Calculated properties

## CaSc$_{4}$Rh$_{5}$ in No. 123
r2SCAN results
C$_{abs}$/V of a small sphere in water (400–700 nm): 25 μm²/μm³
C$_{abs}$/V of a small sphere in water (700–1350 nm): 5.2 μm²/μm³

## monoclinic InSe in No. 12, O$_{Se}$, in the growth that favours it most
r2SCAN+rVV10 with HSE06 band edges results
formation energy for E$_{F}$ in the middle of the band gap: 0.81 eV

## YAB (YAl$_{3}$(BO$_{3}$)$_{4}$)
r2SCAN results
root-mean-square displacement of yttrium along the c axis at 298 K: 0.070 Å
√⟨u_⊥c²⟩ of Y at 298 K: 0.073 Å
root-mean-square displacement of aluminum along the c axis at 298 K: 0.061 Å
√⟨u_⊥c²⟩ of Al at 298 K: 0.057 Å
root-mean-square displacement of boron along the c axis at 298 K: 0.070 Å
√⟨u_⊥c²⟩ of B at 298 K: 0.059 Å

## Sr$_{2}$Bi$_{2}$O$_{2}$Se$_{3}$ in No. 12, p-type conduction
HSE06 + spin-orbit coupling results
maximum PF/τ at room temperature with a Seebeck coefficient of at least 100 μV/K in magnitude: 7.6 ×10¹⁰ W/(m K² s)

## RbAuSe in Cmcm, interstitial H
r2SCAN+rVV10 with HSE06 band edges results
unpaired-spin count for q = +1: 0.00
unpaired-spin count for q = 0: 1
unpaired-spin count for q = -1: 0.00

## CaCu2Si2 in I4/mmm
r2SCAN results
ε$_{2}$ at 0.5 eV excluding the intraband (Drude) term: 20
ε$_{2}$ at 0.75 eV excluding the intraband (Drude) term: 24
ε$_{2}$ at 1 eV excluding the intraband (Drude) term: 16
ε$_{2}$ at 1.25 eV excluding the intraband (Drude) term: 12
ε$_{2}$ at 1.5 eV excluding the intraband (Drude) term: 9.5
ε$_{2}$ at 2 eV excluding the intraband (Drude) term: 6.7

## LiCd2InS4 in I-42m
HSE06 results
theoretical minimum direct energy gap: 2.71 eV
theoretical energy gap including spin-orbit interaction: 2.69 eV

## NbGa$_{3}$(001) (I4/mmm)/MgO(100) (Fm$\bar{3}$m)
r2SCAN+rVV10 results
shortest interatomic distance across the interface: 2.28 Å
interface dipole potential step ΔV: 1.24 eV

## C$_{15}$H$_{15}$N$_{3}$O$_{2}$S in No. 2
r2SCAN+rVV10 shifted to the HSE06 gap results
theoretical E$_{onset}$ − E$_{g}$: 0.00 eV
photon energy at which the direct absorption coefficient reaches 10 μm⁻¹: 3.29 eV
optical absorption coefficient for vertical transitions at a wavelength of 589 nm: 0.00 per μm
theoretical maximum power conversion efficiency of a 0.5 μm thick solar cell from direct absorption: 2.4 %

## KCa$_{3}$GaAl$_{2}$Ge$_{3}$O$_{14}$ in No. 8
the Bethe-Salpeter equation (on r2SCAN's bands) results
S$_{1}$ exciton binding energy (BSE): 0.746 eV
ΔE$_{ST}$: 253.6 meV
oscillator strength of the first bright exciton along its strongest polarization direction: 1.4 per nm³
total oscillator strength f$_{tot}$ of the first bright exciton: 0.48 per nm³
offset above S$_{1}$ of the lowest singlet exciton that is not optically dark: 0.000 meV
energy of the first bright exciton relative to the lowest singlet exciton: 0.000 meV

## La$_{3}$MnFeS$_{7}$ in No. 173
r2SCAN results
E$_{hull}$: 0.0 meV atom⁻¹
E$_{coh}$: 5.25 eV atom⁻¹
density: 4.55 g cm⁻³

## matlockite-type NdOCl, V$_{Cl}$
r2SCAN with HSE06 band edges results
remark: further charges may be stable
free-to-bound emission linewidth at room temperature (hole capture in charge state 0): 0.51 eV

## Hf$_{2}$TiZn$_{5}$ in No. 139
r2SCAN results
electric field gradient V$_{zz}$ at Hf: 8.33 ×10²¹ V/m²
EFG asymmetry (Hf): 0.00
magnitude of the Hf quadrupole coupling constant: 679 MHz
highest nuclear quadrupole resonance frequency of hafnium: 145 MHz
electric field gradient V$_{zz}$ at Ti: -3.12 ×10²¹ V/m²
EFG asymmetry (Ti): 0.00

## Al$_{2}$Si$_{4}$O$_{10}$(O$_{2}$) in No. 2
HSE06 results
theoretical band gap: 5.71 eV

## MnFeAu4Pd3 in P-1, P-1 order with 100% unlike pairs
HSE06 results
theoretical band gap: 0.00 eV

## TiW$_{4}$Cr in No. 12
r2SCAN results
optical reflectivity R at 450 nm: 55 %
optical reflectivity R at 550 nm: 57 %
optical reflectivity R at 633 nm: 57 %
optical reflectivity R at 650 nm: 58 %

## HoAs(100) (Fm$\bar{3}$m)/LaPd$_{3}$(100) (Pm$\bar{3}$m)
r2SCAN+rVV10 results
separation work: 2.69 J m⁻²
shortest interatomic distance across the interface: 2.77 Å
ΔΦ (film relative to the substrate): -0.71 eV

## rhombohedral perovskite KNbO$_{3}$
r2SCAN results
electron density-of-states effective mass: 2.4 m_e
conduction-band effective DOS at room temperature: 9.3e+19 per cm³
energy distance from the lowest conduction band to the next: 0.00 eV
hole effective mass m$_{h}$*: 2.0 m_e
density of states effective mass of holes: 5.5 m_e
N$_{V}$ (300 K): 3.3e+20 per cm³

## Nb$_{32}$N$_{3}$ in No. 10
r2SCAN results
intraband plasma frequency: 3.92 eV
Fermi velocity v$_{F}$ (rms): 3.29 ×10⁵ m/s
figure of merit ρ$_{0λ}$: 11.2 ×10⁻¹⁶ Ω m²
minimum unscreened plasma frequency: 2.49 eV
maximum Drude plasma frequency: 5.72 eV
resistivity scaling figure of merit ρλ for the best axis: 5.39 ×10⁻¹⁶ Ω m²

## InSn$_{4}$S$_{5}$ in No. 87
r2SCAN results
N_5s(E$_{F}$) of In in states/(eV·In atom): 0.53
N_5p(E$_{F}$) of In in states/(eV·In atom): 0.080
N_5s(E$_{F}$) of Sn in states/(eV·Sn atom): 0.023
N_5p(E$_{F}$) of Sn in states/(eV·Sn atom): 0.080
N_3p(E$_{F}$) of S in states/(eV·S atom): 0.10

## BaMo$_{2}$O$_{2}$(P$_{2}$O$_{7}$)$_{2}$ in No. 14
r2SCAN+U results
elastic stiffness C44: 33.8 GPa
elastic stiffness C55: 43.7 GPa
elastic stiffness C66: 32.3 GPa
elastic stiffness C15: -8.8 GPa
elastic stiffness C25: -2.7 GPa
elastic stiffness C35: -2.5 GPa

## InBi$_{2}$Te$_{4}$ in No. 166, atomically thin sheet, 2 layers
rVV10 results
energy of cleavage: 0.47 J m⁻²

## ordered LiBr$_{0.8}$Cl$_{0.2}$ in No. 156
r2SCAN results
closest Li–Cl contact distance: 2.35 Å
closest Li–Br contact distance: 2.51 Å

## P3121 Te(10-10) on R-3m NaTmS2(10-14)
r2SCAN+rVV10 results
separation work: 0.32 J m⁻²
shortest interatomic distance across the interface: 3.13 Å
interface dipole potential step ΔV: 0.07 eV